First-principles data

Q: What does BEEF-vdW give for Ti3NiS6 in R-3?
A: The conventional cell volume (hexagonal axes) is 515.9 Å³, the number of atoms in the cell is 30 and the volume per atom is 17.20 Å³.

Task: estimate the PBEsol result for Ba3Ti2O7 in Fmm2.
Answer: conventional cell volume (Z = 4) 672.7 Å³

Task: estimate the r²SCAN+D3(BJ)-ATM result for AgVGe in P4/nmm.
Answer: unit cell volume (6 atoms) 96.73 Å³ and volume per atom 16.12 Å³

Q: What does r²SCAN give for Sc6RuPd5 in Cmmm?
A: The unit cell volume is 421.4 Å³ and the number of atoms in the cell is 24.

Q: What does r²SCAN+rVV10 give for HgAuSI in Pccm?
A: The volume of the unit cell (16 atoms) is 524.3 Å³.

Task: estimate the MACE-MPA-0 (machine-learned potential) result for Ba2TlNbO6 in Fm-3m.
Answer: unit-cell volume (40 atoms) 629.3 Å³

Q: What does r²SCAN give for LiWRu2 in Fm-3m?
A: The volume of the unit cell (Z = 4) is 217.6 Å³.

Q: What does PET-OMAD-S (machine-learned potential) give for VWO5 in I4mm?
A: The cell volume V (Z = 2) is 230.1 Å³ and the volume per atom is 16.44 Å³.

Q: What does r²SCAN give for NbMoC2 in P-62m?
A: The cell volume (Z = 3) is 131.3 Å³.

Task: estimate the rSCAN result for Ru2CoAl3 in P-3m1.
Answer: cell volume V 75.86 Å³ and number of formula units Z 1

Q: What does PET-OMAD-S (machine-learned potential) give for TiAgAl in Immm?
A: The cell volume is 192.8 Å³ and the number of formula units Z is 4.

Q: What does r²SCAN give for TiCo2Be in Fm-3m?
A: The volume of the unit cell is 170.3 Å³ and the number of formula units Z is 4.